With DFT-r2SCAN, we obtain for monoclinic strontium lanthanum tungsten oxide (SrLa$_2$WO$_7$) (space group P2$_1$/c) (remark: without LO-TO splitting) a maximum zone-center phonon frequency (no LO-TO splitting) of 794 1/cm.
With DFT-r2SCAN, we obtain for orthorhombic BeZn$_4$Se$_3$Te$_2$ (space group Imm2) (uniaxially strained by -0.5% along [010]) (remark: without LO-TO splitting) a maximum zone-center phonon frequency (no LO-TO splitting) of 483 1/cm.